First-principles data

ThCu$_2$Se$_3$ (#63) | HSE06 | cell volume V: 614.9 Å³ | number of formula units Z: 4
In$_2$PAs (#115) | LAK | cell volume V: 112.9 Å³ | number of atoms in the cell: 4
Si4CSn2Ge (Cm) | LDA | cell volume V: 317.8 Å³ | number of formula units Z: 2 | volume per atom: 19.86 Å³
Fe2Co3Ga (P-3m1) | r²SCAN | cell volume V (12 atoms): 137.1 Å³ | volume per atom: 11.42 Å³
Pt$_8$Cr$_2$Mo (#12) | r²SCAN | cell volume V: 329.3 Å³ | number of atoms in the cell: 22 | volume per atom: 14.97 Å³
HfZrO4 (Pc) | GGA-PBEsol | cell volume V: 137.6 Å³ | number of atoms in the cell: 12 | volume per atom: 11.46 Å³
Sn$_{10}$Ga$_3$Zn$_3$Ni$_8$ (#160) | r²SCAN | cell volume V (hexagonal axes): 1280 Å³ | number of formula units Z: 3
Ag$_3$PSe$_4$ (#31) | r²SCAN | cell volume V: 389.6 Å³ | number of formula units Z: 2
SrCuO2 (Cmcm) | optB88-vdW | cell volume V: 236.3 Å³ | number of atoms in the cell: 16
Ga$_2$In$_2$AsN$_3$ (#6) | GGA-PBEsol | cell volume V (Z = 1): 126.0 Å³
GaF$_3$ (#221) | PET-MAD-S 1.6 (machine-learned potential) | cell volume V (Z = 1): 53.07 Å³
PbIn$_4$Sr$_3$ (#63) | r²SCAN+rVV10 | cell volume V: 992.6 Å³ | number of atoms in the cell: 32 | volume per atom: 31.02 Å³